| formula | space group | functional | result |
|---|---|---|---|
| trigonal Na₂BaNiH₈ | #164 | r2SCAN shifted to the HSE06 gap | computed onset energy in excess of the band gap E_g 1.04 eV; direct optical absorption onset E_onset at 10 μm⁻¹ 4.77 eV; direct-transition absorption coefficient α(589 nm) 0.00 per μm; η_max of an ideal 0.5 μm thick solar cell (direct transitions only) 4.3 % |
| tetragonal KLiU₂S₅ | #140 | r2SCAN shifted to the HSE06 gap | computed onset energy in excess of the band gap E_g 0.11 eV; direct-transition absorption coefficient α(589 nm) 5.9 per μm; η_max of an ideal 0.5 μm thick solar cell (direct transitions only) 22.4 % |
| Na2PbVCl8 | P2/m | r2SCAN+U+rVV10 shifted to the HSE06 gap | computed onset energy in excess of the band gap E_g 0.01 eV; direct optical absorption onset E_onset at 10 μm⁻¹ 0.77 eV; direct-transition absorption coefficient α(589 nm) 6.5 per μm; η_max of an ideal 0.5 μm thick solar cell (direct transitions only) 24.2 % |
| NiOF3 | P-1 | r2SCAN+U+rVV10 shifted to the HSE06 gap | computed onset energy in excess of the band gap E_g 0.03 eV; direct optical absorption onset E_onset at 10 μm⁻¹ 2.36 eV; direct-transition absorption coefficient α(589 nm) 0.00 per μm; η_max of an ideal 0.5 μm thick solar cell (direct transitions only) 15.6 % |
| RbMgPuTe3 | P21/m | r2SCAN+rVV10 shifted to the HSE06 gap | computed onset energy in excess of the band gap E_g 0.45 eV; direct optical absorption onset E_onset at 10 μm⁻¹ 3.22 eV; direct-transition absorption coefficient α(589 nm) 0.00 per μm; η_max of an ideal 0.5 μm thick solar cell (direct transitions only) 12.9 % |
| PbIn2Cl4 | Pbam | r2SCAN shifted to the HSE06 gap with spin–orbit coupling | computed onset energy in excess of the band gap E_g 0.23 eV; direct optical absorption onset E_onset at 10 μm⁻¹ 3.56 eV; direct-transition absorption coefficient α(589 nm) 0.00 per μm; η_max of an ideal 0.5 μm thick solar cell (direct transitions only) 6.7 % |
| LaAuS2 | Pnnm | r2SCAN+rVV10 shifted to the HSE06 gap | computed onset energy in excess of the band gap E_g 0.07 eV; direct optical absorption onset E_onset at 10 μm⁻¹ 2.98 eV; direct-transition absorption coefficient α(589 nm) 0.00 per μm; η_max of an ideal 0.5 μm thick solar cell (direct transitions only) 14.5 % |
| monoclinic Bi₂CoPdO₆ | #14 | r2SCAN+U shifted to the HSE06 gap | computed onset energy in excess of the band gap E_g 0.12 eV; direct optical absorption onset E_onset at 10 μm⁻¹ 2.29 eV; direct-transition absorption coefficient α(589 nm) 2.3 per μm; η_max of an ideal 0.5 μm thick solar cell (direct transitions only) 22.3 % |
| trigonal KPbVCl₆ | #149 | r2SCAN+U+rVV10 shifted to the HSE06 gap | computed onset energy in excess of the band gap E_g 0.04 eV; direct optical absorption onset E_onset at 10 μm⁻¹ 3.56 eV; direct-transition absorption coefficient α(589 nm) 0.00 per μm; η_max of an ideal 0.5 μm thick solar cell (direct transitions only) 10.2 % |
| monoclinic K₂Cu₂NpTe₄ | #12 | r2SCAN+rVV10 shifted to the HSE06 gap | computed onset energy in excess of the band gap E_g 0.19 eV |
| monoclinic K₃LaU₂Te₆ | #12 | r2SCAN+rVV10 shifted to the HSE06 gap | computed onset energy in excess of the band gap E_g 0.02 eV; direct optical absorption onset E_onset at 10 μm⁻¹ 1.60 eV; direct-transition absorption coefficient α(589 nm) 12 per μm; η_max of an ideal 0.5 μm thick solar cell (direct transitions only) 32.4 % |
| monoclinic CaV₃O₈ | #12 | r2SCAN+U shifted to the HSE06 gap | computed onset energy in excess of the band gap E_g 0.71 eV; direct optical absorption onset E_onset at 10 μm⁻¹ 4.27 eV; direct-transition absorption coefficient α(589 nm) 0.00 per μm; η_max of an ideal 0.5 μm thick solar cell (direct transitions only) 2.9 % |
| orthorhombic MnScGaS₄ | #62 | r2SCAN shifted to the HSE06 gap | computed onset energy in excess of the band gap E_g 0.30 eV; direct optical absorption onset E_onset at 10 μm⁻¹ 2.98 eV; direct-transition absorption coefficient α(589 nm) 0.00 per μm; η_max of an ideal 0.5 μm thick solar cell (direct transitions only) 10.9 % |
| monoclinic Sr₃Ga₂P₄ | #15 | r2SCAN shifted to the HSE06 gap | computed onset energy in excess of the band gap E_g 0.53 eV; direct optical absorption onset E_onset at 10 μm⁻¹ 2.64 eV; direct-transition absorption coefficient α(589 nm) 0.44 per μm; η_max of an ideal 0.5 μm thick solar cell (direct transitions only) 15.3 % |
| triclinic C₂₁H₁₃N₃O₂ | #2 | r2SCAN+rVV10 shifted to the HSE06 gap | computed onset energy in excess of the band gap E_g 0.07 eV; direct optical absorption onset E_onset at 10 μm⁻¹ 2.74 eV; direct-transition absorption coefficient α(589 nm) 0.00 per μm; η_max of an ideal 0.5 μm thick solar cell (direct transitions only) 7.2 % |
| triclinic C₁₃H₁₆N₄O₄S | #2 | r2SCAN+rVV10 shifted to the HSE06 gap | computed onset energy in excess of the band gap E_g 0.01 eV; direct optical absorption onset E_onset at 10 μm⁻¹ 4.10 eV; direct-transition absorption coefficient α(589 nm) 0.00 per μm; η_max of an ideal 0.5 μm thick solar cell (direct transitions only) 6.4 % |
| monoclinic Ge₃As₂P | #12 | r2SCAN+rVV10 shifted to the HSE06 gap | computed onset energy in excess of the band gap E_g 0.33 eV; direct optical absorption onset E_onset at 10 μm⁻¹ 2.17 eV; direct-transition absorption coefficient α(589 nm) 9.2 per μm; η_max of an ideal 0.5 μm thick solar cell (direct transitions only) 25.6 % |
| monoclinic Sr₄SbAsI₂ | #10 | r2SCAN+rVV10 shifted to the HSE06 gap | computed onset energy in excess of the band gap E_g 0.33 eV; direct optical absorption onset E_onset at 10 μm⁻¹ 2.47 eV; direct-transition absorption coefficient α(589 nm) 1.9 per μm; η_max of an ideal 0.5 μm thick solar cell (direct transitions only) 21.8 % |
| orthorhombic CsHTe | #38 | r2SCAN+rVV10 shifted to the HSE06 gap | computed onset energy in excess of the band gap E_g 1.72 eV; direct optical absorption onset E_onset at 10 μm⁻¹ 3.04 eV; direct-transition absorption coefficient α(589 nm) 0.36 per μm; η_max of an ideal 0.5 μm thick solar cell (direct transitions only) 5.6 % |
| Cu2MgSiSe4 | Pmn21 | r2SCAN shifted to the HSE06 gap | computed onset energy in excess of the band gap E_g 0.19 eV; direct optical absorption onset E_onset at 10 μm⁻¹ 3.28 eV; direct-transition absorption coefficient α(589 nm) 0.12 per μm; η_max of an ideal 0.5 μm thick solar cell (direct transitions only) 16.2 % |
| monoclinic Li₅MoO₅ | #12 | r2SCAN+U shifted to the HSE06 gap | computed onset energy in excess of the band gap E_g 0.47 eV; direct optical absorption onset E_onset at 10 μm⁻¹ 3.27 eV; direct-transition absorption coefficient α(589 nm) 1.8 per μm; η_max of an ideal 0.5 μm thick solar cell (direct transitions only) 13.6 % |
| orthorhombic K₂Mg₃SiAs₄ | #21 | r2SCAN+rVV10 shifted to the HSE06 gap | computed onset energy in excess of the band gap E_g 0.57 eV; direct optical absorption onset E_onset at 10 μm⁻¹ 2.34 eV; direct-transition absorption coefficient α(589 nm) 0.34 per μm; η_max of an ideal 0.5 μm thick solar cell (direct transitions only) 13.8 % |
| Ag2B2Se3S | C2 | r2SCAN shifted to the HSE06 gap | computed onset energy in excess of the band gap E_g 0.43 eV; direct optical absorption onset E_onset at 10 μm⁻¹ 3.43 eV; direct-transition absorption coefficient α(589 nm) 0.00 per μm; η_max of an ideal 0.5 μm thick solar cell (direct transitions only) 5.9 % |
| monoclinic InSb₃Te₆ | #11 | r2SCAN+rVV10 shifted to the HSE06 gap | computed onset energy in excess of the band gap E_g 0.36 eV; direct optical absorption onset E_onset at 10 μm⁻¹ 0.99 eV; direct-transition absorption coefficient α(589 nm) 57 per μm; η_max of an ideal 0.5 μm thick solar cell (direct transitions only) 5.8 % |